DFT results

orthorhombic Ca4 Fe1 O8 Ta1 [Cmmm] by DFT-PBEsol => cell volume 340.6 Å³, number of atoms in the cell 28
CsAlMo2O8 [P-3m1] by PET-MAD-S 1.6 (machine-learned potential) => cell volume (12 atoms) 216.4 Å³